Calculated properties

Compound  Space group  Theory  Result
Co2Ni2Ge  R-3m  r²SCAN  magnetic moment per formula unit 0.00 μB
V4W2MnFe  Pmm2  GGA-PBEsol  total spin moment per formula unit 0.14 μB
TaFeB  P-62m  r²SCAN  net magnetic moment 0.3 μB per formula unit
Ag6IrBr12  R-3  r2SCAN+rVV10  total magnetic moment per formula unit 0.00 μB